Calculated properties

hexagonal hafnium (Hf) (space group P6$_{3}$/mmc, #194) by r2SCAN => energy of the highest-frequency phonon mode 17 meV